Simulation summary

We ran DFT (r2SCAN) on K2Ta15O32 (R-3) and found that its volume of the unit cell (hexagonal axes, 147 atoms) is 1887 Å³ and its volume per atom is 12.84 Å³.

We ran DFT (r2SCAN) on Ba4MnZn3Ge4 (I-42m, tetragonal) and found that its volume of the unit cell is 636.7 Å³ and its number of atoms in the cell is 24.

When zincblende aluminum nitride is calculated with TPSS, the volume of the unit cell is 84.42 Å³ and the number of atoms in the cell is 8.

We ran DFT (r2SCAN) on MgFeGa (Pmma, orthorhombic) and found that its volume of the unit cell (24 atoms) is 372.2 Å³.

When SrY2S4 (Fd-3m, cubic) is calculated with r2SCAN+rVV10, the volume of the unit cell is 1579 Å³ and the number of atoms in the cell is 56.

We ran DFT (LDA) on Y6AsPSb4 (Cmmm, orthorhombic) and found that its volume of the unit cell (24 atoms) is 621.5 Å³.

When TiNbNi4Al2 (P4/mmm, tetragonal) is calculated with DFT (PBE), the volume of the unit cell (Z = 1) is 105.2 Å³.

When MgCu2-type HfMo2 is calculated with DFT (r2SCAN), the volume of the unit cell is 430.8 Å³ and the number of atoms in the cell is 24.

When Cu3Au-type MnZn3 is calculated with DFT (PBE) (remark: not the ground state), the volume of the unit cell is 55.08 Å³ and the number of formula units Z is 1.

We ran rVV10 on In2NBr (P-6m2, hexagonal) and found that its volume of the unit cell is 212.9 Å³ and its number of atoms in the cell is 8.

When Li2CdCl4 (Imma, orthorhombic) is calculated with r2SCAN+rVV10, the volume of the unit cell (28 atoms) is 589.4 Å³.

When L12 PdAu3 (Pm-3m, cubic) is calculated with DFT (PBEsol), the volume of the unit cell (4 atoms) is 65.36 Å³.

When Ag3Zn2F7 (I4/mmm) is calculated with DFT (r2SCAN), the volume of the unit cell is 318.3 Å³ and the number of formula units Z is 2.

When Pd2Al (C2/m, monoclinic) is calculated with r2SCAN+SOC, the volume of the unit cell is 173.2 Å³ and the number of formula units Z is 4.

When ReMoP2As2 (P1) is calculated with MACE-MPA-0 (machine-learned potential), the volume of the unit cell is 92.71 Å³ and the number of formula units Z is 1.

When ilmenite-type sodium niobate (R-3, rhombohedral) is calculated with hybrid DFT (HSE06), the volume of the unit cell (hexagonal axes) is 386.7 Å³ and the number of atoms in the cell is 30.

We ran r2SCAN+rVV10 on CaAl2Se4 (P-3m1, trigonal) and found that its volume of the unit cell is 179.5 Å³ and its number of formula units Z is 1.

When BaAgZn6 (P4/mmm) is calculated with SOGGA, the volume of the unit cell (Z = 1) is 156.9 Å³ and the volume per atom is 19.61 Å³.

We ran rev-vdW-DF2 on LiCu3Ru2S6 (C2/m, monoclinic) and found that its volume of the unit cell is 451.7 Å³, its number of atoms in the cell is 24 and its volume per atom is 18.82 Å³.

We ran PET-OMat-S (machine-learned potential) on GaAlAs2 (Pmn21) and found that its volume of the unit cell is 189.4 Å³ and its number of atoms in the cell is 8.

We ran hybrid DFT (HSE06) on V3Ru (Immm, orthorhombic) and found that its volume of the unit cell (Z = 2) is 103.7 Å³.

We ran hybrid DFT (HSE06) on BaMn2Sn2 (I4/mmm, tetragonal) and found that its volume of the unit cell (Z = 2) is 274.4 Å³.

We ran DFT (r2SCAN) on LiAlP4O12 (Pbcn, orthorhombic) and found that its volume of the unit cell (72 atoms) is 919.4 Å³.

When YbNi2Si2 (I4/mmm, tetragonal) is calculated with SevenNet-l3i5 (machine-learned potential), the volume of the unit cell (10 atoms) is 150.8 Å³ and the volume per atom is 15.08 Å³.

We ran DFT (PBEsol) on TaAs2 (tantalum diarsenide) (C2/m, monoclinic) and found that its volume of the unit cell (12 atoms) is 212.4 Å³.

When Pd2Pb2Ge (I4/mmm, tetragonal) is calculated with r2SCAN+rVV10, the volume of the unit cell (10 atoms) is 204.6 Å³.

When CsTaSb2O8 (C2/m, monoclinic) is calculated with DFT (LDA), the volume of the unit cell (Z = 2) is 429.2 Å³.

When NdCdOBr3 (P-3m1, trigonal) is calculated with r2SCAN+rVV10, the volume of the unit cell (12 atoms) is 310.8 Å³.

When MgCdSe2 (I-42d) is calculated with hybrid DFT (HSE06), the volume of the unit cell is 442.0 Å³, the number of atoms in the cell is 16 and the volume per atom is 27.63 Å³.

When Pb3ZnSe3Te (R3m, rhombohedral) is calculated with r2SCAN+rVV10, the volume of the unit cell (hexagonal axes) is 660.1 Å³ and the number of atoms in the cell is 24.

We ran DFT (LDA) on SnSb2Te4 (R-3m, rhombohedral) and found that its volume of the unit cell (hexagonal axes, Z = 3) is 655.1 Å³.

When La2FeGaO6 (P21/c, monoclinic) is calculated with r2SCAN+U, the volume of the unit cell is 241.2 Å³ and the number of atoms in the cell is 20.